DFT results

## Hg3SSe2 [C2/c, No. 15]
r2SCAN+rVV10 results
unit cell volume: 625.7 Å³
number of formula units Z: 4

## Mn2ZnAl [P4/mmm, No. 123]
DFT (r2SCAN) results
unit cell volume (Z = 1): 56.44 Å³
volume per atom: 14.11 Å³

## CuSnTe2 [R-3m]
DFT-PBEsol results
unit-cell volume (hexagonal axes, 12 atoms): 292.8 Å³
volume per atom: 24.40 Å³

## Zr2VFe3 [R-3m, No. 166]
DFT-PBEsol results
volume of the unit cell (hexagonal axes, Z = 3): 252.1 Å³
volume per atom: 14.00 Å³

## YLu3Sb2Te2 [Cm]
PET-OMAD-S (machine-learned potential) results
remark: doubtful: this method may have relaxed the cell to another structure than the given one
volume of the conventional unit cell (Z = 2): 444.4 Å³
volume per atom: 27.77 Å³

## TiFe3O6 [R3]
CHGNet 0.3.0 (machine-learned potential) results
unit cell volume (hexagonal axes): 322.5 Å³
number of formula units Z: 3

## YCrO3 [Pnma, No. 62]
MACE-MPA-0 (machine-learned potential) results
remark: not the ground state
unit cell volume: 229.3 Å³
number of formula units Z: 4

## Ca2ZnWO6 [I4/m, No. 87]
DFT-PBEsol results
unit cell volume (20 atoms): 233.7 Å³

## WPd3 [I4/mmm, No. 139]
EAM (force field) results
conventional cell volume (Z = 2): 125.9 Å³

## InAlO3 [R-3c]
DFT-PBE results
volume of the unit cell (hexagonal axes): 310.6 Å³
number of formula units Z: 6

## W3AlMo2N6 [Cm, No. 8]
PET-MAD-S 1.6 (machine-learned potential) results
conventional cell volume (24 atoms): 237.2 Å³
volume per atom: 9.883 Å³

## Cu3AuBe2 [C222_1, No. 20]
DFT (r2SCAN) results
volume of the unit cell: 270.5 Å³
number of atoms in the cell: 24

## Sr2HfSnO6 [I4/m, No. 87]
DFT-PBEsol results
unit-cell volume: 266.9 Å³
number of formula units Z: 2

## BeZnSn2As4 [I-4, No. 82]
DFT (r2SCAN) results
volume of the unit cell (16 atoms): 379.4 Å³
volume per atom: 23.71 Å³

## RePtSb [F-43m, No. 216]
DFT (LDA) results
remark: doubtful
unit cell volume (12 atoms): 231.1 Å³

## Sc2AlN3 [P-3m1]
DFT-PBEsol results
cell volume (Z = 1): 61.42 Å³